First-principles data

r2SCAN + spin-orbit coupling run on Ga2Te3 [Imm2] (remark: The undoped crystal's own electrons and holes change the coefficient by 10 μV/K or more up to 10¹⁸ per cm³ at 600 K and up to 10¹⁹ at 900 K, and the second set's often at heavier doping and lower temperature too. Those values, of which some even have their sign reversed, hang on the gap, and on giving electrons and holes the same relaxation time. r2SCAN usually makes a gap too narrow. HSE06 gives these bands a gap of 0.92 eV) finished: relaxation-time-normalized electrical conductivity of the undoped crystal parallel to the c axis at room temperature = 0.00010 ×10¹⁸ per Ω m s, relaxation-time-normalized electrical conductivity of the undoped crystal parallel to the c axis at 600 K = 0.055 ×10¹⁸ per Ω m s, relaxation-time-normalized electrical conductivity of the undoped crystal parallel to the c axis at 900 K = 0.55 ×10¹⁸ per Ω m s
r2SCAN + spin-orbit coupling run on Cu2HgSnSe4 [Pmn21] (remark: The undoped crystal's own electrons and holes change the coefficient by 10 μV/K or more up to 10¹⁹ per cm³ at 300 K, up to 10²⁰ at 600 K and up to 10²⁰ at 900 K, and the second set's often at heavier doping and lower temperature too. Those values, of which some even have their sign reversed, hang on the gap, and on giving electrons and holes the same relaxation time. r2SCAN can close a real gap) finished: σ/τ (undoped, 300 K) = 0.79 ×10¹⁸ per Ω m s, σ/τ (undoped, 600 K) = 2.1 ×10¹⁸ per Ω m s, σ/τ (undoped, 900 K) = 3.8 ×10¹⁸ per Ω m s
r2SCAN + spin-orbit coupling run on OsSbTe [P21/c] (remark: The undoped crystal's own electrons and holes change the coefficient by 10 μV/K or more up to 10¹⁹ per cm³ at 900 K, and the second set's often at heavier doping and lower temperature too. Those values hang on the gap, and on giving electrons and holes the same relaxation time. r2SCAN usually makes a gap too narrow. HSE06 gives these bands a gap of 1.34 eV) finished: σ/τ (undoped, 600 K) = 0.0011 ×10¹⁸ per Ω m s, σ/τ (undoped, 900 K) = 0.037 ×10¹⁸ per Ω m s
r2SCAN + spin-orbit coupling run on zinc platinum oxide (ZnPt3O6) [Cmmm] (remark: The undoped crystal's own electrons and holes change the coefficient by 10 μV/K or more up to 10¹⁹ per cm³ at 600 K and up to 10²⁰ at 900 K, and the second set's often at heavier doping and lower temperature too. Those values hang on the gap, and on giving electrons and holes the same relaxation time. r2SCAN usually makes a gap too narrow. HSE06 gives these bands a gap of 1.12 eV) finished: relaxation-time-normalized electrical conductivity of the undoped crystal parallel to the c axis at room temperature = 0.0028 ×10¹⁸ per Ω m s, relaxation-time-normalized electrical conductivity of the undoped crystal parallel to the c axis at 600 K = 0.83 ×10¹⁸ per Ω m s, relaxation-time-normalized electrical conductivity of the undoped crystal parallel to the c axis at 900 K = 6.2 ×10¹⁸ per Ω m s
HSE06 + spin-orbit coupling run on GeSb2Se4 [R-3m] finished: σaa/τ at zero doping and T = 300 K = 0.0022 ×10¹⁸ per Ω m s, σaa/τ at zero doping and T = 600 K = 0.12 ×10¹⁸ per Ω m s, σaa/τ at zero doping and T = 900 K = 0.70 ×10¹⁸ per Ω m s, relaxation-time-normalized electrical conductivity of the undoped crystal parallel to the c axis at room temperature = 0.00095 ×10¹⁸ per Ω m s, relaxation-time-normalized electrical conductivity of the undoped crystal parallel to the c axis at 600 K = 0.044 ×10¹⁸ per Ω m s, relaxation-time-normalized electrical conductivity of the undoped crystal parallel to the c axis at 900 K = 0.25 ×10¹⁸ per Ω m s
HSE06 + spin-orbit coupling run on LiAlGe [F-43m] finished: σ/τ (undoped, 300 K) = 0.0025 ×10¹⁸ per Ω m s, σ/τ (undoped, 600 K) = 0.23 ×10¹⁸ per Ω m s, σ/τ (undoped, 900 K) = 1.3 ×10¹⁸ per Ω m s
r2SCAN + spin-orbit coupling run on NaCdAs [Pnma] (remark: The undoped crystal's own electrons and holes change the coefficient by 10 μV/K or more up to 10¹⁹ per cm³ at 300 K, up to 10¹⁹ at 600 K and up to 10²⁰ at 900 K, and the second set's often at heavier doping and lower temperature too. Those values, of which some even have their sign reversed, hang on the gap, and on giving electrons and holes the same relaxation time. r2SCAN can close a real gap. HSE06 gives these bands a gap of 0.14 eV) finished: σ/τ (undoped, 600 K) = 1.0 ×10¹⁸ per Ω m s, σ/τ (undoped, 900 K) = 2.0 ×10¹⁸ per Ω m s
r2SCAN + spin-orbit coupling run on barium magnesium bismuth fluoride (BaMgBiF) [P4/nmm] (remark: The undoped crystal's own electrons and holes change the coefficient by 10 μV/K or more up to 10¹⁸ per cm³ at 900 K, and the second set's often at heavier doping and lower temperature too. Those values hang on the gap, and on giving electrons and holes the same relaxation time. r2SCAN usually makes a gap too narrow. HSE06 gives these bands a gap of 0.90 eV) finished: σaa/τ at zero doping and T = 600 K = 0.0022 ×10¹⁸ per Ω m s, σaa/τ at zero doping and T = 900 K = 0.053 ×10¹⁸ per Ω m s, relaxation-time-normalized electrical conductivity of the undoped crystal parallel to the c axis at 600 K = 0.00034 ×10¹⁸ per Ω m s, relaxation-time-normalized electrical conductivity of the undoped crystal parallel to the c axis at 900 K = 0.0098 ×10¹⁸ per Ω m s
r2SCAN + spin-orbit coupling run on tungsten molybdenum sulfide (W2MoS6) [P3m1] (remark: The undoped crystal's own electrons and holes change the coefficient by 10 μV/K or more up to 10¹⁸ per cm³ at 900 K, and the second set's often at heavier doping and lower temperature too. Those values hang on the gap, and on giving electrons and holes the same relaxation time. r2SCAN usually makes a gap too narrow. HSE06 gives these bands a gap of 1.35 eV) finished: σaa/τ at zero doping and T = 600 K = 0.00049 ×10¹⁸ per Ω m s, σaa/τ at zero doping and T = 900 K = 0.021 ×10¹⁸ per Ω m s
r2SCAN + spin-orbit coupling run on sodium aluminum germanide (NaAlGe) [P4/nmm] (remark: The undoped crystal's own electrons and holes change the coefficient by 10 μV/K or more up to 10²⁰ per cm³ at 300 K, up to 10²¹ at 600 K and up to 10²¹ at 900 K, and the second set's often at heavier doping and lower temperature too. Those values hang on the overlap, and on giving electrons and holes the same relaxation time. r2SCAN can close a real gap. HSE06 gives these bands no gap) finished: σ/τ (undoped, 300 K) = 38 ×10¹⁸ per Ω m s, σ/τ (undoped, 600 K) = 42 ×10¹⁸ per Ω m s, σ/τ (undoped, 900 K) = 48 ×10¹⁸ per Ω m s
r2SCAN + spin-orbit coupling run on indium aluminum antimonide (InAl2Sb3) [Cc] (remark: The undoped crystal's own electrons and holes change the coefficient by 10 μV/K or more up to 10¹⁸ per cm³ at 900 K, and the second set's often at heavier doping and lower temperature too. Those values hang on the gap, and on giving electrons and holes the same relaxation time. r2SCAN usually makes a gap too narrow. HSE06 gives these bands a gap of 1.39 eV) finished: σ/τ (undoped, 600 K) = 0.00013 ×10¹⁸ per Ω m s, σ/τ (undoped, 900 K) = 0.011 ×10¹⁸ per Ω m s
HSE06 + spin-orbit coupling run on CuScSeS [C2/m] finished: intrinsic electrical conductivity in the most conductive direction divided by the relaxation time at 900 K = 0.00048 ×10¹⁸ per Ω m s, relaxation-time-normalized conductivity at 900 K (undoped, second-highest principal value) = 0.00040 ×10¹⁸ per Ω m s, undoped σ/τ along the least conducting axis at 900 K = 0.00021 ×10¹⁸ per Ω m s
r2SCAN + spin-orbit coupling run on barium silver silicide (Ba2AgSi3) [Fddd] (remark: The undoped crystal's own electrons and holes change the coefficient by 10 μV/K or more up to 10¹⁹ per cm³ at 300 K, up to 10²⁰ at 600 K and up to 10²¹ at 900 K, and the second set's often at heavier doping and lower temperature too. Those values, of which some even have their sign reversed, hang on the gap, and on giving electrons and holes the same relaxation time. r2SCAN usually makes a gap too narrow) finished: σ/τ (undoped, 300 K) = 0.54 ×10¹⁸ per Ω m s, σ/τ (undoped, 600 K) = 3.4 ×10¹⁸ per Ω m s, σ/τ (undoped, 900 K) = 7.7 ×10¹⁸ per Ω m s
HSE06 + spin-orbit coupling run on α-PbO [P4/nmm] finished: σ/τ (undoped, 900 K) = 0.00011 ×10¹⁸ per Ω m s
HSE06 + spin-orbit coupling run on indium monofluoride (InF) [P4/nmm] finished: σ/τ (undoped, 300 K) = 98 ×10¹⁸ per Ω m s, σ/τ (undoped, 600 K) = 99 ×10¹⁸ per Ω m s, σ/τ (undoped, 900 K) = 100 ×10¹⁸ per Ω m s
r2SCAN + spin-orbit coupling run on platinum bismuth sulfide (Pt3Bi2S2) [I213] (remark: The undoped crystal's own electrons and holes change the coefficient by 10 μV/K or more up to 10²¹ per cm³ at 300 K, up to 10²¹ at 600 K and up to 10²¹ at 900 K, and the second set's often at heavier doping and lower temperature too. Those values, of which some even have their sign reversed, hang on the overlap, and on giving electrons and holes the same relaxation time. r2SCAN can close a real gap) finished: σ/τ (undoped, 300 K) = 130 ×10¹⁸ per Ω m s, σ/τ (undoped, 600 K) = 130 ×10¹⁸ per Ω m s, σ/τ (undoped, 900 K) = 130 ×10¹⁸ per Ω m s
HSE06 + spin-orbit coupling run on In2SeS2 [P-3m1] finished: σ/τ (undoped, 600 K) = 0.0010 ×10¹⁸ per Ω m s, σ/τ (undoped, 900 K) = 0.050 ×10¹⁸ per Ω m s
r2SCAN + spin-orbit coupling run on Sr2Sb2O2S3 [C2/m] finished: σ/τ (undoped, 600 K) = 2.4e-05 ×10¹⁸ per Ω m s, σ/τ (undoped, 900 K) = 0.0031 ×10¹⁸ per Ω m s
r2SCAN + spin-orbit coupling run on tetragonal CsAuCl3 perovskite [I4/mmm] (remark: The undoped crystal's own electrons and holes change the coefficient by 10 μV/K or more up to 10¹⁸ per cm³ at 600 K and up to 10¹⁹ at 900 K, and the second set's often at heavier doping and lower temperature too. Those values, of which some even have their sign reversed, hang on the gap, and on giving electrons and holes the same relaxation time. r2SCAN usually makes a gap too narrow. HSE06 gives these bands a gap of 0.94 eV) finished: σ/τ (undoped, 300 K) = 0.00031 ×10¹⁸ per Ω m s, σ/τ (undoped, 600 K) = 0.12 ×10¹⁸ per Ω m s, σ/τ (undoped, 900 K) = 1.0 ×10¹⁸ per Ω m s
r2SCAN + spin-orbit coupling run on Ba-Sr-Sn compound Ba3SrSn2 [Ibam] (remark: The undoped crystal's own electrons and holes change the coefficient by 10 μV/K or more up to 10¹⁸ per cm³ at 300 K, up to 10¹⁹ at 600 K and up to 10²⁰ at 900 K, and the second set's often at heavier doping and lower temperature too. Those values hang on the gap, and on giving electrons and holes the same relaxation time. r2SCAN usually makes a gap too narrow) finished: σaa/τ at zero doping and T = 300 K = 0.081 ×10¹⁸ per Ω m s, σaa/τ at zero doping and T = 600 K = 0.81 ×10¹⁸ per Ω m s, σaa/τ at zero doping and T = 900 K = 2.5 ×10¹⁸ per Ω m s, undoped electrical conductivity over relaxation time along the b axis at room temperature = 0.011 ×10¹⁸ per Ω m s, undoped electrical conductivity over relaxation time along the b axis at 600 K = 0.35 ×10¹⁸ per Ω m s, undoped electrical conductivity over relaxation time along the b axis at 900 K = 1.5 ×10¹⁸ per Ω m s
r2SCAN + spin-orbit coupling run on calcium magnesium silicide (CaMgSi) [Pnma] (remark: The undoped crystal's own electrons and holes change the coefficient by 10 μV/K or more up to 10¹⁸ per cm³ at 300 K, up to 10¹⁹ at 600 K and up to 10²⁰ at 900 K, and the second set's often at heavier doping and lower temperature too. Those values, of which some even have their sign reversed, hang on the gap, and on giving electrons and holes the same relaxation time. r2SCAN usually makes a gap too narrow. HSE06 gives these bands a gap of 0.29 eV) finished: relaxation-time-normalized electrical conductivity of the undoped crystal parallel to the c axis at 600 K = 1.3 ×10¹⁸ per Ω m s, relaxation-time-normalized electrical conductivity of the undoped crystal parallel to the c axis at 900 K = 3.9 ×10¹⁸ per Ω m s
r2SCAN + spin-orbit coupling run on Ba2YInTe5 [Cmc21] (remark: The undoped crystal's own electrons and holes change the coefficient by 10 μV/K or more up to 10¹⁸ per cm³ at 900 K, and the second set's often at heavier doping and lower temperature too. Those values hang on the gap, and on giving electrons and holes the same relaxation time. r2SCAN usually makes a gap too narrow. HSE06 gives these bands a gap of 1.14 eV) finished: σ/τ (undoped, 600 K) = 0.00094 ×10¹⁸ per Ω m s, σ/τ (undoped, 900 K) = 0.028 ×10¹⁸ per Ω m s
r2SCAN + spin-orbit coupling run on Al4SbAs3 [P-43m] (remark: The undoped crystal's own electrons and holes change the coefficient by 10 μV/K or more up to 10¹⁸ per cm³ at 900 K, and the second set's often at heavier doping and lower temperature too. Those values hang on the gap, and on giving electrons and holes the same relaxation time. r2SCAN usually makes a gap too narrow. HSE06 gives these bands a gap of 1.21 eV) finished: σ/τ (undoped, 600 K) = 0.00031 ×10¹⁸ per Ω m s, σ/τ (undoped, 900 K) = 0.013 ×10¹⁸ per Ω m s
HSE06 + spin-orbit coupling run on delafossite copper tantalum nitride finished: σaa/τ at zero doping and T = 900 K = 0.0017 ×10¹⁸ per Ω m s, relaxation-time-normalized electrical conductivity of the undoped crystal parallel to the c axis at 900 K = 0.0012 ×10¹⁸ per Ω m s
r2SCAN + spin-orbit coupling run on barium strontium tin oxide (Ba2SrSnO) [Imma] (remark: The undoped crystal's own electrons and holes change the coefficient by 10 μV/K or more up to 10¹⁹ per cm³ at 300 K, up to 10²⁰ at 600 K and up to 10²⁰ at 900 K, and the second set's often at heavier doping and lower temperature too. Those values, of which some even have their sign reversed, hang on the overlap, and on giving electrons and holes the same relaxation time. r2SCAN can close a real gap. HSE06 gives these bands no gap) finished: relaxation-time-normalized electrical conductivity of the undoped crystal parallel to the c axis at room temperature = 1.4 ×10¹⁸ per Ω m s, relaxation-time-normalized electrical conductivity of the undoped crystal parallel to the c axis at 600 K = 2.7 ×10¹⁸ per Ω m s, relaxation-time-normalized electrical conductivity of the undoped crystal parallel to the c axis at 900 K = 4.7 ×10¹⁸ per Ω m s
HSE06 + spin-orbit coupling run on CuBe2GaTe4 [I-42m] finished: σ/τ (undoped, 900 K) = 0.00068 ×10¹⁸ per Ω m s
r2SCAN + spin-orbit coupling run on barium vanadium nitride (Ba2VN3) [Cmce] finished: σ/τ (undoped, 900 K) = 0.00012 ×10¹⁸ per Ω m s
r2SCAN + spin-orbit coupling run on stannite-type Cu2HgGeS4 (remark: The undoped crystal's own electrons and holes change the coefficient by 10 μV/K or more up to 10¹⁹ per cm³ at 600 K and up to 10²⁰ at 900 K, and the second set's often at heavier doping and lower temperature too. Those values, of which some even have their sign reversed, hang on the gap, and on giving electrons and holes the same relaxation time. r2SCAN usually makes a gap too narrow. HSE06 gives these bands a gap of 1.09 eV) finished: σ/τ (undoped, 300 K) = 0.0051 ×10¹⁸ per Ω m s, σ/τ (undoped, 600 K) = 0.25 ×10¹⁸ per Ω m s, σ/τ (undoped, 900 K) = 1.1 ×10¹⁸ per Ω m s
HSE06 + spin-orbit coupling run on BiSbTe [Pnma] finished: σ/τ (undoped, 300 K) = 7.1 ×10¹⁸ per Ω m s, σ/τ (undoped, 600 K) = 13 ×10¹⁸ per Ω m s, σ/τ (undoped, 900 K) = 20 ×10¹⁸ per Ω m s
HSE06 + spin-orbit coupling run on Ba-Mg-Sn compound BaMg2Sn2 [P4/nmm] finished: σaa/τ at zero doping and T = 300 K = 290 ×10¹⁸ per Ω m s, σaa/τ at zero doping and T = 600 K = 290 ×10¹⁸ per Ω m s, σaa/τ at zero doping and T = 900 K = 290 ×10¹⁸ per Ω m s
r2SCAN + spin-orbit coupling run on AgNbTeO6 [P-31c] (remark: The undoped crystal's own electrons and holes change the coefficient by 10 μV/K or more up to 10¹⁸ per cm³ at 600 K and up to 10¹⁹ at 900 K, and the second set's often at heavier doping and lower temperature too. Those values, of which some even have their sign reversed, hang on the gap, and on giving electrons and holes the same relaxation time. r2SCAN usually makes a gap too narrow. HSE06 gives these bands a gap of 1.99 eV) finished: σaa/τ at zero doping and T = 600 K = 0.0046 ×10¹⁸ per Ω m s, σaa/τ at zero doping and T = 900 K = 0.13 ×10¹⁸ per Ω m s, relaxation-time-normalized electrical conductivity of the undoped crystal parallel to the c axis at 600 K = 0.0011 ×10¹⁸ per Ω m s, relaxation-time-normalized electrical conductivity of the undoped crystal parallel to the c axis at 900 K = 0.024 ×10¹⁸ per Ω m s
r2SCAN + spin-orbit coupling run on magnesium mercury cadmium selenide (Mg2HgCdSe4) [I-42m] finished: σ/τ (undoped, 900 K) = 0.00071 ×10¹⁸ per Ω m s